We ran r²SCAN on MgAl2O4 spinel (space group Fd-3m) and found that its band gap's slope at 300 K (by thermal expansion) is -0.18 meV/K, its band gap's zero point shift (by thermal expansion) is -99 meV and its band gap's shift at 300 K (by thermal expansion) is -121 meV.
We ran r²SCAN+rVV10 on rhombohedral CsGeCl3 (space group R3m, rhombohedral) and found that its rms displacement at 298 K (Cs, c) is 0.204 Å, its rms displacement at 298 K (Cs, perpendicular to c) is 0.198 Å, its rms displacement at 298 K (Ge, c) is 0.135 Å, its rms displacement at 298 K (Ge, perpendicular to c) is 0.137 Å, its rms displacement at 298 K (Cl, c) is 0.209 Å and its rms displacement at 298 K (Cl, perpendicular to c) is 0.208 Å.
We ran HSE06 + spin-orbit coupling on holes in monoclinic Ca3N2 (space group C2/m, monoclinic) and found that its highest power factor over relaxation time (300 K) is 6.7 ×10¹⁰ W/(m K² s), its highest power factor over relaxation time (600 K) is 11 ×10¹⁰ W/(m K² s) and its highest power factor over relaxation time (900 K) is 14 ×10¹⁰ W/(m K² s).
When orthorhombic Zr3Bi2Ga (space group Cmcm, orthorhombic) is calculated with r²SCAN+SOC (remark: doubtful: it includes the strain energy of another functional's geometry), the energy of formation is -0.4 eV per atom.
We ran r²SCAN+rVV10 shifted to the HSE06 gap on tetragonal Cs2HfCl5F (space group I4mm, tetragonal) and found that its onset of direct absorption at 1 per μm is 5.68 eV, its calculated onset above band gap is 0.13 eV, its onset of direct absorption at 10 per μm is 5.95 eV, its direct absorption at 589 nm is 0.00 per μm and its efficiency of an ideal solar cell 0.5 μm thick by direct absorption is 0.0 %.
We ran r²SCAN on trigonal BaAlIrO6 (space group P312, trigonal) (remark: elastically unstable) and found that its elastic constant (C11) is 180 GPa, its elastic constant (C12) is 111 GPa, its elastic constant (C13) is 55.4 GPa, its elastic constant (C33) is 116 GPa, its elastic constant (C44) is 24.0 GPa and its elastic constant (C15) is -30.6 GPa.
When tetragonal Co14RhIr (space group P4/mmm, tetragonal) is calculated with r²SCAN, the energy of formation is 0.0 eV per atom.
When the tetragonal YTiGe (001) surface (space group I4/mmm, tetragonal) (terminated by Y over Ge) is calculated with r²SCAN, the moment within spheres of topmost atoms (Ti) is 0.96 μB.
We ran r²SCAN on the cubic CoNi3Si8 (100) surface (space group Pm-3m, cubic) (spin-unpolarized) and found that its surface energy is 1.9 J/m².
When rhombohedral KLuO2 (space group R-3m, rhombohedral) (at T = 600 K) is calculated with r²SCAN, the frequency below which heat is carried (50%) is 88 cm-1 and the frequency below which heat is carried (90%) is 162 cm-1.
When orthorhombic ScNi6Ge6 (space group Immm, orthorhombic) is calculated with r²SCAN, the resistivity times mean free path along worst axis is 33.5 ×10⁻¹⁶ Ω m².
When tetragonal ordered Mg0.2Zn0.8O (space group I4/mmm, tetragonal) is calculated with rigid-ion Morse (force field), the volume is 9 Å³ per atom.
We ran r²SCAN+rVV10 on rhombohedral In3Zr3TiSe8 (space group R-3m, rhombohedral) and found that its log moment slope with log volume is 0.79 and its hydrostatic bulk modulus is 41.7 GPa.
We ran r²SCAN+rVV10 with HSE06 band edges on the LaAsTe(001)/Bi2Al4O9(001) heterojunction and found that its valence offset (film less substrate) is 2.26 eV and its conduction offset (film less substrate) is -1.14 eV.
We ran r²SCAN on trigonal Ba3YPt2O9 (space group P-3m1, trigonal) and found that its states at the Fermi level per eV per atom of its element (Ba 5d) is 0.090, its states at the Fermi level per eV per atom of its element (Y 4d) is 0.058, its states at the Fermi level per eV per atom of its element (Pt 5d) is 1.57 and its states at the Fermi level per eV per atom of its element (O 2p) is 0.51.
We ran HSE06 + spin-orbit coupling on holes in orthorhombic RbSr4(BO3)3 (space group Ama2, orthorhombic) (remark: The holes are so heavy that they may hop rather than move in bands, which the calculation assumes) and found that its Seebeck coefficient at 300 K (doping 1e+18 per cm³) is 710 μV/K, its Seebeck coefficient at 300 K (doping 1e+19 per cm³) is 512 μV/K, its Seebeck coefficient at 300 K (doping 1e+20 per cm³) is 314 μV/K and its Seebeck coefficient at 300 K (doping 1e+21 per cm³) is 117 μV/K.